DFT results

* Fm-3m ZrO2(110) on Fd-3m MgRh2O4(110): r²SCAN+rVV10 with HSE06 band edges hole barrier from the film into the substrate -1.68 eV, electron barrier from the substrate into the film 0.199 eV
* P-4m2 InGaP2(112) [zincblende (110)] on P21/c La2Si2O7(011): r²SCAN+rVV10 with HSE06 band edges hole barrier from the film into the substrate 1.90 eV, electron barrier from the substrate into the film -3.27 eV
* P63mc BeO(10-10) on Fm-3m SrSe(100): r²SCAN+rVV10 with HSE06 band edges hole barrier from the film into the substrate -2.67 eV, electron barrier from the substrate into the film 3.98 eV
* SrCl2(111)/HgI2(001) heterojunction: r²SCAN+rVV10 with HSE06 band edges hole barrier from the film into the substrate -1.46 eV, electron barrier from the substrate into the film 3.42 eV
* In4Sn3O12(001)/TlErS2(0001) heterojunction: r²SCAN+rVV10 with HSE06 band edges (remark: 4f levels left out) hole barrier from the film into the substrate -3.06 eV, electron barrier from the substrate into the film -2.09 eV
* MgGeAs2(001)/CdSnP2(100) heterojunction, lattice match 3: r²SCAN+rVV10 (remark: not checked against measurements) hole barrier from the film into the substrate 0.18 eV, electron barrier from the substrate into the film 0.56 eV
* monoclinic Ga2O3(100)/Ga4GeO8(001) heterojunction: r²SCAN+rVV10 with HSE06 band edges hole barrier from the film into the substrate -0.176 eV, electron barrier from the substrate into the film -0.256 eV
* AgGaSe2(101)/CuInSe2(101) heterojunction: r²SCAN+rVV10 with HSE06 band edges (remark: not checked against measurements) hole barrier from the film into the substrate -0.32 eV, electron barrier from the substrate into the film 0.32 eV
* AlSb(110)/LaGaO3(001) heterojunction: r²SCAN+rVV10 with HSE06 band edges hole barrier from the film into the substrate 3.16 eV, electron barrier from the substrate into the film -0.79 eV
* monoclinic Ga2O3(100)/GaAs(110) heterojunction: r²SCAN+rVV10 with HSE06 band edges hole barrier from the film into the substrate -2.53 eV, electron barrier from the substrate into the film 0.333 eV [experimental value: the interface of GaAs with Ga2O3: valence band offset = 2.6 eV (GaAs's edge is the higher, MBE film, internal photoemission), conduction band offset = 0.8 eV (Ga2O3's edge is the higher, film, oxide grown by MBE, internal photoemission)]
* LiCl(100)/MgO(100) heterojunction: r²SCAN+rVV10 with HSE06 band edges hole barrier from the film into the substrate -1.04 eV, electron barrier from the substrate into the film 0.156 eV
* monoclinic BiVO4(010)/ZnPdF6(01-12) heterojunction: r²SCAN+rVV10 with HSE06 band edges hole barrier from the film into the substrate 1.68 eV